Task: estimate the B1WC result for trigonal lithium indium arsenide LiInAs (space group P3̄m1, trigonal).
Answer: conventional cell volume (6 atoms) 133.3 Å³